First-principles data

According to r2SCAN+rVV10, MgS (#216) (face: (1 1 0)) has a surface energy of the most stable (110) termination of 0.77 J/m2.